Formula	Symmetry	Method	Result
La-Ru-Ga compound La5Ru2Ga	I4/mcm	r2SCAN	hull distance 40 meV atom⁻¹; cohesive energy per atom 4.77 eV atom⁻¹; DOS(EF) 1.06 per eV per atom; unrenormalised electronic heat capacity coefficient 19.92 mJ/(mol K²); D_calc 7.24 g/cm3
rhodium titanium antimonide Rh2TiSb	I4/mmm	r2SCAN	hull distance 122 meV atom⁻¹; cohesive energy per atom 5.22 eV atom⁻¹; DOS(EF) 0.50 per eV per atom; unrenormalised electronic heat capacity coefficient 4.72 mJ/(mol K²); D_calc 10.01 g/cm3; energy of formation including the spin-orbit interaction -0.685 eV atom⁻¹
Ni-Cu-Zn compound NiCu12Zn3	P4/mmm	r2SCAN	hull distance 20 meV atom⁻¹; cohesive energy per atom 3.54 eV atom⁻¹; DOS(EF) 0.33 per eV per atom; unrenormalised electronic heat capacity coefficient 12.3 mJ/(mol K²); D_calc 9.02 g/cm3
Mg2Ru7O18	P-1	r2SCAN	hull distance 122 meV atom⁻¹; cohesive energy per atom 4.95 eV atom⁻¹; DOS(EF) 0.13 per eV per atom; unrenormalised electronic heat capacity coefficient 8.4 mJ/(mol K²); D_calc 5.60 g/cm3
V-Ru-In compound V5Ru6In	Immm	r2SCAN	hull distance 44 meV atom⁻¹; cohesive energy per atom 5.57 eV atom⁻¹; DOS(EF) 0.85 per eV per atom; unrenormalised electronic heat capacity coefficient 24.0 mJ/(mol K²); D_calc 9.69 g/cm3
vanadium cobalt gallium carbide V4CoGaC2	P-6m2	r2SCAN	hull distance 84 meV atom⁻¹; cohesive energy per atom 5.63 eV atom⁻¹; DOS(EF) 0.44 per eV per atom; unrenormalised electronic heat capacity coefficient 8.32 mJ/(mol K²); D_calc 6.56 g/cm3
HfZrTiNi3PdAs4	Pm	r2SCAN	hull distance 21 meV atom⁻¹; cohesive energy per atom 5.02 eV atom⁻¹; DOS(EF) 0.13 per eV per atom; unrenormalised electronic heat capacity coefficient 3.3 mJ/(mol K²); D_calc 8.47 g/cm3; energy of formation including the spin-orbit interaction -0.812 eV atom⁻¹
Yb2Co2SiC	Immm	r2SCAN	hull distance 0.0 meV atom⁻¹; cohesive energy per atom 4.75 eV atom⁻¹; DOS(EF) 1.28 per eV per atom; unrenormalised electronic heat capacity coefficient 18.06 mJ/(mol K²); D_calc 8.60 g/cm3; energy of formation including the spin-orbit interaction -0.470 eV atom⁻¹
HfSn2	P6222	r2SCAN	hull distance 0.0 meV atom⁻¹; cohesive energy per atom 4.56 eV atom⁻¹; DOS(EF) 0.38 per eV per atom; unrenormalised electronic heat capacity coefficient 2.70 mJ/(mol K²); D_calc 10.34 g/cm3; energy of formation including the spin-orbit interaction -0.262 eV atom⁻¹
AgCuZnGeTe4	I-4	r²SCAN+rVV10	hull distance 25 meV atom⁻¹; cohesive energy per atom 3.06 eV atom⁻¹; DOS(EF) 0.04 per eV per atom; unrenormalised electronic heat capacity coefficient 0.72 mJ/(mol K²); D_calc 6.00 g/cm3; energy of formation including the spin-orbit interaction -0.170 eV atom⁻¹
scandium silver carbide Sc2AgC	R-3m	r2SCAN	hull distance 54 meV atom⁻¹; cohesive energy per atom 5.08 eV atom⁻¹; DOS(EF) 0.42 per eV per atom; unrenormalised electronic heat capacity coefficient 3.96 mJ/(mol K²); D_calc 5.06 g/cm3
Y3Cr8Al28	C2/m	r2SCAN	hull distance 53 meV atom⁻¹; cohesive energy per atom 3.85 eV atom⁻¹; DOS(EF) 0.36 per eV per atom; unrenormalised electronic heat capacity coefficient 33.1 mJ/(mol K²); D_calc 3.75 g/cm3